First-principles data

[r²SCAN] AlZrPd2 (P63/mmc): unscreened plasma energy of free electrons = 4.57 eV, least unscreened plasma energy over polarisations = 3.69 eV, lowest plasmon = 13.68 eV, sunlight absorbed by an opaque piece = 48 %, daylight through a 10 nm film = 27 %, width of hyperbolic range = 0.00 eV
[r²SCAN] Ir3Rh4Mg (C2/m): unscreened plasma energy of free electrons = 5.84 eV, least unscreened plasma energy over polarisations = 4.86 eV, plasmonic quality −ε1/ε2 at 633 nm = 0.87, sunlight absorbed by an opaque piece = 21 %, daylight through a 10 nm film = 12 %, width of hyperbolic range = 0.00 eV
[r²SCAN] La2Pt4AgGe3 (P-4m2): unscreened plasma energy of free electrons = 4.21 eV, least unscreened plasma energy over polarisations = 3.10 eV, lowest plasmon = 13.16 eV, sunlight absorbed by an opaque piece = 45 %, daylight through a 10 nm film = 33 %, width of hyperbolic range = 0.00 eV
[r²SCAN] GaAuYCa (P4mm): unscreened plasma energy of free electrons = 4.21 eV, least unscreened plasma energy over polarisations = 3.34 eV, lowest plasmon = 11.48 eV, plasmonic quality −ε1/ε2 at 633 nm = 0.56, sunlight absorbed by an opaque piece = 36 %, daylight through a 10 nm film = 35 %
[r²SCAN] NiScC (P42/mmc): unscreened plasma energy of free electrons = 3.68 eV, least unscreened plasma energy over polarisations = 0.83 eV, lowest plasmon = 14.29 eV, interband onset = 0.32 eV, sunlight absorbed by an opaque piece = 50 %, daylight through a 10 nm film = 32 %
[r²SCAN] Y2CuAu3Al4 (P-4m2): unscreened plasma energy of free electrons = 5.40 eV, least unscreened plasma energy over polarisations = 4.50 eV, lowest plasmon = 13.81 eV, plasmonic quality −ε1/ε2 at 633 nm = 0.76, sunlight absorbed by an opaque piece = 37 %, daylight through a 10 nm film = 42 %
[r²SCAN] YPd2Zn (P63/mmc): unscreened plasma energy of free electrons = 4.75 eV, least unscreened plasma energy over polarisations = 3.94 eV, lowest plasmon = 9.13 eV, plasmonic quality −ε1/ε2 at 633 nm = 0.52, sunlight absorbed by an opaque piece = 38 %, daylight through a 10 nm film = 44 %
[r²SCAN] WVCe2N6 (P21/c): unscreened plasma energy of free electrons = 2.80 eV, least unscreened plasma energy over polarisations = 2.69 eV, lowest plasmon = 14.05 eV, sunlight absorbed by an opaque piece = 55 %, daylight through a 10 nm film = 26 %, width of hyperbolic range = 0.00 eV
[r²SCAN] ZnSc3N (Cmmm): unscreened plasma energy of free electrons = 1.06 eV, least unscreened plasma energy over polarisations = 0.86 eV, lowest plasmon = 13.20 eV, sunlight absorbed by an opaque piece = 53 %, daylight through a 10 nm film = 28 %, width of hyperbolic range = 0.00 eV
[r²SCAN] Ni9Mg3C2P (P-3m1): unscreened plasma energy of free electrons = 2.88 eV, least unscreened plasma energy over polarisations = 2.51 eV, lowest plasmon = 16.99 eV, plasmonic quality −ε1/ε2 at 633 nm = 0.38, sunlight absorbed by an opaque piece = 43 %, daylight through a 10 nm film = 37 %
[r²SCAN] Sn4ZnPt3Y2 (P-4m2): unscreened plasma energy of free electrons = 4.50 eV, least unscreened plasma energy over polarisations = 3.90 eV, lowest plasmon = 14.20 eV, sunlight absorbed by an opaque piece = 45 %, daylight through a 10 nm film = 26 %, width of hyperbolic range = 0.00 eV
[r²SCAN] B2 uranium monoarsenide: unscreened plasma energy of free electrons = 1.55 eV, lowest plasmon = 15.95 eV, sunlight absorbed by an opaque piece = 51 %, daylight through a 10 nm film = 25 %, mean interband ε2 from 800 to 2500 nm = 23
[r²SCAN] Y4Ru2Zn (R-3m): unscreened plasma energy of free electrons = 3.87 eV, least unscreened plasma energy over polarisations = 3.47 eV, lowest plasmon = 11.21 eV, plasmonic quality −ε1/ε2 at 633 nm = 0.02, sunlight absorbed by an opaque piece = 44 %, daylight through a 10 nm film = 26 %
[r²SCAN] HfZrPd2 (Pmc21): unscreened plasma energy of free electrons = 2.91 eV, least unscreened plasma energy over polarisations = 2.80 eV, lowest plasmon = 12.84 eV, plasmonic quality −ε1/ε2 at 633 nm = 0.11, sunlight absorbed by an opaque piece = 44 %, daylight through a 10 nm film = 28 %
[r²SCAN] Mg2CuGe (P21/m): unscreened plasma energy of free electrons = 5.23 eV, least unscreened plasma energy over polarisations = 3.81 eV, lowest plasmon = 13.99 eV, sunlight absorbed by an opaque piece = 37 %, daylight through a 10 nm film = 21 %, width of hyperbolic range = 0.00 eV
[r²SCAN] Zn2Cu2Ir (C2/c): unscreened plasma energy of free electrons = 4.90 eV, least unscreened plasma energy over polarisations = 4.27 eV, lowest plasmon = 14.56 eV, plasmonic quality −ε1/ε2 at 633 nm = 0.44, sunlight absorbed by an opaque piece = 36 %, daylight through a 10 nm film = 28 %
[r²SCAN] Hf3MnRh2 (P4/mmm): unscreened plasma energy of free electrons = 4.64 eV, least unscreened plasma energy over polarisations = 3.20 eV, lowest plasmon = 12.88 eV, sunlight absorbed by an opaque piece = 45 %, daylight through a 10 nm film = 26 %, width of hyperbolic range = 0.00 eV
[r²SCAN] ZnPt6Pd2 (P42/mnm): unscreened plasma energy of free electrons = 4.89 eV, least unscreened plasma energy over polarisations = 4.64 eV, plasmonic quality −ε1/ε2 at 633 nm = 1.0, sunlight absorbed by an opaque piece = 23 %, daylight through a 10 nm film = 21 %, width of hyperbolic range = 0.00 eV
[r²SCAN] CaNi4Ga4 (P42/nmc): unscreened plasma energy of free electrons = 4.27 eV, least unscreened plasma energy over polarisations = 4.00 eV, lowest plasmon = 14.37 eV, plasmonic quality −ε1/ε2 at 633 nm = 0.35, sunlight absorbed by an opaque piece = 40 %, daylight through a 10 nm film = 34 %
[r²SCAN] SnCoTh (P-62m): unscreened plasma energy of free electrons = 2.12 eV, least unscreened plasma energy over polarisations = 1.58 eV, lowest plasmon = 14.99 eV, sunlight absorbed by an opaque piece = 44 %, daylight through a 10 nm film = 17 %, width of hyperbolic range = 0.00 eV
[r²SCAN] ZnRh2Ba (R3m): unscreened plasma energy of free electrons = 2.96 eV, least unscreened plasma energy over polarisations = 1.69 eV, lowest plasmon = 9.50 eV, plasmonic quality −ε1/ε2 at 633 nm = 0.04, sunlight absorbed by an opaque piece = 49 %, daylight through a 10 nm film = 30 %
[r²SCAN] Ag5AuGa2 (Immm): unscreened plasma energy of free electrons = 7.40 eV, least unscreened plasma energy over polarisations = 6.91 eV, plasmonic quality −ε1/ε2 at 633 nm = 1.1, sunlight absorbed by an opaque piece = 23 %, daylight through a 10 nm film = 26 %, width of hyperbolic range = 0.00 eV
[r²SCAN] Ga6Ru5Ni (Immm): unscreened plasma energy of free electrons = 5.03 eV, least unscreened plasma energy over polarisations = 4.59 eV, lowest plasmon = 20.04 eV, sunlight absorbed by an opaque piece = 43 %, daylight through a 10 nm film = 32 %, width of hyperbolic range = 0.00 eV
[r²SCAN] Ti6NS2 (C2/m): unscreened plasma energy of free electrons = 2.58 eV, least unscreened plasma energy over polarisations = 2.23 eV, lowest plasmon = 20.27 eV, plasmonic quality −ε1/ε2 at 633 nm = 0.04, sunlight absorbed by an opaque piece = 41 %, daylight through a 10 nm film = 21 %
[r²SCAN] ZnCu5 (P-62m): unscreened plasma energy of free electrons = 8.66 eV, least unscreened plasma energy over polarisations = 8.49 eV, lowest plasmon = 12.92 eV, plasmonic quality −ε1/ε2 at 633 nm = 1.7, sunlight absorbed by an opaque piece = 20 %, daylight through a 10 nm film = 33 %
[r²SCAN] CaCu2In3 (Cmcm): unscreened plasma energy of free electrons = 2.99 eV, least unscreened plasma energy over polarisations = 2.48 eV, lowest plasmon = 11.51 eV, plasmonic quality −ε1/ε2 at 633 nm = 0.19, sunlight absorbed by an opaque piece = 36 %, daylight through a 10 nm film = 13 %
[r²SCAN] NiY2As2 (P63/mmc): unscreened plasma energy of free electrons = 2.15 eV, least unscreened plasma energy over polarisations = 1.63 eV, lowest plasmon = 0.58 eV, width of clear window above plasmon = 0.00 eV, sunlight absorbed by an opaque piece = 58 %, daylight through a 10 nm film = 34 %
[r²SCAN] Zn11PdCa (C2/m): unscreened plasma energy of free electrons = 5.69 eV, least unscreened plasma energy over polarisations = 5.16 eV, lowest plasmon = 11.97 eV, plasmonic quality −ε1/ε2 at 633 nm = 0.86, sunlight absorbed by an opaque piece = 24 %, daylight through a 10 nm film = 22 %
[r²SCAN] ordered YPt2In0.5Al1.5 (P-4m2): unscreened plasma energy of free electrons = 4.22 eV, least unscreened plasma energy over polarisations = 2.56 eV, lowest plasmon = 13.90 eV, plasmonic quality −ε1/ε2 at 633 nm = 0.55, sunlight absorbed by an opaque piece = 37 %, daylight through a 10 nm film = 39 %
[r²SCAN] Cu2MgP2 (P-3m1): unscreened plasma energy of free electrons = 5.51 eV, least unscreened plasma energy over polarisations = 3.90 eV, lowest plasmon = 2.66 eV, width of clear window above plasmon = 0.00 eV, plasmonic quality −ε1/ε2 at 633 nm = 1.5, sunlight absorbed by an opaque piece = 38 %
[r²SCAN] WCo (P63/mmc): unscreened plasma energy of free electrons = 2.16 eV, least unscreened plasma energy over polarisations = 1.99 eV, lowest plasmon = 10.61 eV, sunlight absorbed by an opaque piece = 38 %, daylight through a 10 nm film = 14 %, width of hyperbolic range = 0.00 eV
[r²SCAN] IrNiCa2N2 (P42/mnm): unscreened plasma energy of free electrons = 4.34 eV, least unscreened plasma energy over polarisations = 1.61 eV, lowest plasmon = 12.27 eV, plasmonic quality −ε1/ε2 at 633 nm = 0.08, sunlight absorbed by an opaque piece = 49 %